## Nb₇Mo (space group P4/mmm, no. 123)
r²SCAN results
C11: 278 GPa
C12: 141 GPa
C13: 141 GPa
C33: 269 GPa
C44: 16.5 GPa
C66: 18.1 GPa

## CuTaS₃ (space group Pnma, no. 62)
r²SCAN results
C11: 68.7 GPa
C12: 32.8 GPa
C13: 33.4 GPa
C22: 154 GPa
C23: 21.9 GPa
C33: 67.1 GPa

## SrTeSe2 (space group Pmn21)
r2SCAN+rVV10 results
C11: 58.3 GPa
C12: 15.6 GPa
C13: 30.9 GPa
C22: 36.5 GPa
C23: 19.6 GPa
C33: 39.4 GPa

## Ca₂MnCrO₆ (space group P1̄, no. 2)
r2SCAN+U results
C24: 0.8 GPa
C25: 1.6 GPa
C26: 0.7 GPa
C34: 4.4 GPa
C35: -5.7 GPa
C36: 10.2 GPa

## SrCaPt₂Ga₂ (space group P3̄m1, no. 164)
r²SCAN results
C11: 134 GPa
C12: 99.3 GPa
C13: 53.2 GPa
C33: 52.6 GPa
C44: 25.8 GPa
C14: 1.5 GPa

## YFeNi₄ (space group Cmmm, no. 65)
r²SCAN results
C44: 62.9 GPa
C55: 87.4 GPa
C66: 60.9 GPa

## AgInAl4Te8 (space group C2)
r2SCAN+rVV10 results
C44: 26.1 GPa
C55: 13.2 GPa
C66: 26.5 GPa
C15: 0.6 GPa
C25: 0.1 GPa
C35: -0.5 GPa

## V₁₂Pt₃Al (space group Pmmm, no. 47)
r²SCAN results
C44: 96.7 GPa
C55: 96.7 GPa
C66: 87.0 GPa